Simulation summary

| Crystal | Symmetry | System | Theory | Remark | Result | experimental value |
|---|---|---|---|---|---|---|
| rhombohedral Ra₂La₂MgTi₃O₁₂ | R-3m | - | r²SCAN | - | E above hull 30 meV atom⁻¹; cohesive energy 6.43 eV per atom; density 7.11 g/cm^3; SOC-corrected formation energy -3.398 eV per atom | - |
| orthorhombic Ni₃Au₃Pd₂ | C222 | - | vdW-DF-cx | - | theoretical bandgap energy 0.00 eV | - |
| CdTcF6 | R-3 | - | HSE | - | theoretical bandgap energy 4.19 eV | - |
| monoclinic Cu₂CdSiTeSe₃ | Cm | - | r²SCAN + spin-orbit coupling | The undoped crystal's own electrons and holes change the coefficient by 10 μV/K or more up to 10¹⁸ per cm³ at 600 K and up to 10¹⁹ at 900 K, and the second set's often at heavier doping and lower temperature too. Those values, of which some even have their sign reversed, hang on the gap, and on giving electrons and holes the same relaxation time. r2SCAN usually makes a gap too narrow. HSE06 gives these bands a gap of 1.28 eV | ratio of electrical conductivity to relaxation time at 600 K without doping 0.0082 ×10¹⁸ per Ω m s; ratio of electrical conductivity to relaxation time at 900 K without doping 0.13 ×10¹⁸ per Ω m s | - |
| Bi3Ni18AsS16 | I4/mmm | - | r²SCAN | - | As 4s PDOS per atom integrated over occupied states 1.7; occupied As 4s band center relative to the Fermi level -12.33 eV; As 4p PDOS per atom integrated over occupied states 3.7; occupied As 4p band center relative to the Fermi level -4.92 eV; S 3p PDOS per atom integrated over occupied states 4.6; occupied S 3p band center relative to the Fermi level -5.25 eV | - |
| tetragonal Cs₃HfF₈ | I-42m | - | r²SCAN | - | total magnetic moment per atom 0.08 μ_B/atom | - |
| zinc telluride (ZnTe) | - | interstitial tin diffusion, q = +2 | RPA+ on r²SCAN's orbitals | this method missed its lab check | E_mig for diffusion in three dimensions 0.90 eV | - |
| cubic indium germanate | - | interstitial hydrogen atom | HSE | - | (+/0) donor level above the valence band 3.09 eV; (+/0) donor level below the conduction band 0.00 eV | - |
| hexagonal Sc₃Ni₅Cu₇Cd₃ | P6₃mc | - | r²SCAN+rVV10 | - | bulk modulus 143 GPa | - |
| tetragonal Hf₂Rh₂In | P4/mbm | - | r²SCAN | - | bulk modulus 160 GPa | - |
| Ba₂ZnN₂(110) with a PtIn₂(110) overlayer | - | - | r²SCAN+rVV10 | - | shortest interatomic distance across the interface 2.17 angstrom; interface dipole potential 2.31 eV | - |
| orthorhombic LaPb₂ | Cmmm | - | HSE | - | density of electronic states g(E) within roughly 0.2 eV on either side of the Fermi level 0.413 states/eV per atom | - |
| IrSb on amorphous HfO2 | - | - | r²SCAN | a learned potential made the glass | vacuum WF of the gate electrode with the dielectric removed 4.454 eV; unrelaxed Wad 0.207 J m⁻² | - |
| 2H-tin disulfide | P-3m1 | ε_[1-100] = -1%, uniaxial | HSE06+D3(BJ) | - | theoretical bandgap energy 2.29 eV | SnS2 (P-3m1): band gap = 2.1 eV (n-type) |
| monoclinic BaAu₂(SO₄)₄ | C2/m | - | r²SCAN | - | ν of the strongest IR band 858 cm^-1; IR intensity of the most intense mode 5671 km/mol; total IR intensity 14364 km/mol; highest LO frequency of the IR-active modes 1341 cm^-1 | - |
| monoclinic Ag₄HgP₁₂ | P2₁/c | - | r²SCAN | - | density 4.96 g/cm^3; ΔE vs. competing phases 25 meV atom⁻¹; cohesive energy 3.12 eV per atom | - |
| MnZn | P4/mmm | spins parallel | GGA-PBEsol | - | total magnetic moment per atom 1.39 μ_B/atom | - |
| monoclinic CaNiTi₂O₆ | C2/c | - | r²SCAN+U | - | modulus of elasticity in shear 42.6 GPa; Young's modulus E 104 GPa; Poisson's ratio 0.22; density 4.01 g/cm^3; K 46.9 GPa; universal elastic anisotropy index 1.8 | - |
| LaMnN2 | Pmmn | - | r²SCAN | - | absolute value of the nuclear quadrupole coupling constant of manganese 17.8 MHz; highest-frequency Mn NQR line 5.30 MHz | - |
| rhombohedral Tl₈Ge₅O₁₄ | R-3c | carriers: electrons | HSE06 with spin-orbit coupling where it matters, over all directions | - | me* 0.85 m_e | - |
| TiRu3 | Pm-3m | - | HSE | - | lowest optical-branch frequency at the BZ center (negative for an imaginary mode) 107.8 cm^-1 | - |
| Pb2BiVO6 | Pnma | - | r²SCAN | - | nearest-neighbour bond length d(V–O) 1.70 angstrom; nearest-neighbour bond length d(Bi–O) 2.22 angstrom; nearest-neighbour bond length d(Pb–O) 2.29 angstrom | - |
| hexagonal dysprosium trihydride | - | p-type carriers | HSE | - | largest ratio of power factor to scattering time at 300 K 2.4 ×10¹⁰ W/(m K² s); largest ratio of power factor to scattering time at 600 K 6.8 ×10¹⁰ W/(m K² s); largest ratio of power factor to scattering time at 900 K 12 ×10¹⁰ W/(m K² s) | - |
| FeCo2Pd2Pt | Amm2 | - | r²SCAN | - | volume 13.4 Å³ per atom | - |
| anti-PbCl2-type rubidium telluride | - | - | PET-OMat-S (machine-learned potential) | - | volume 48.0 Å³ per atom | - |
| CoPt3 | P-6m2 | - | r²SCAN | - | average atomic basin volume of cobalt from Bader analysis 10.3 Å^3; average atomic basin volume of platinum from Bader analysis 15.9 Å^3 | - |
| orthorhombic CdSnAsP | I2₁2₁2₁ | phosphorus-site carbon | HSE | - | (0/-) acceptor level above the valence band 0.03 eV; (0/-) acceptor level below the conduction band 0.72 eV | - |
| rhombohedral MgAl₂TiO₆ | R3 | titanium-site niobium | r²SCAN with HSE06 band edges | further charges may be stable | zero-phonon line for hole capture in charge state 0 4.27 eV | - |
| monoclinic Nb₂PdSe₆(10-1) | C2/m | Se-terminated, with Se and Nb beneath | r²SCAN+rVV10 | - | work function 5.43 eV | - |
| trigonal Mg₄CdSe₅ | P3m1 | - | AMSET without the carriers' screening of phonons (r²SCAN's bands fitted to HSE06's, with spin-orbit coupling) | - | relative contribution of polar optical phonons to electron scattering in the pure crystal at 600 K 93 %; thermoelectric power factor (PF) anisotropy ratio, best/worst axis, with electron doping optimised for the best axis (AMSET, T = 600 K) 111.0; peak n-type thermoelectric power factor S²σ at 600 K along the most favorable axis, from AMSET 2.7 μW/(cm K²); electrical conductivity at an electron concentration of 10¹⁹ cm⁻³ and 600 K (AMSET) 46 S/cm; electron mobility at n = 10¹⁹ cm⁻³ and 600 K (AMSET) 29 cm² V⁻¹ s⁻¹ | - |
| monoclinic ZnCr₂ZrSe₆ | Cm | - | r²SCAN+rVV10 | - | theoretical bandgap energy 0.99 eV | - |
| CaPt3O6 | Cmmm | gap: HSE06, wavelength: 203, period: 100, width: 30, height: 150 | r²SCAN with the gap of HSE06, with independent particles | - | real part of the film's complex refractive index at 203 nm 2.18; 203 nm k value of the film 1.29 | - |